PBEsol gives V4FeS4 in I4/m, #87 (remark: another spin order may be lower) a magnetic moment per formula unit of 1.88 μB.

r2SCAN+U gives CuPdRh2O6 in Cmmm, #65 a magnetic moment per formula unit of 2.66 μB.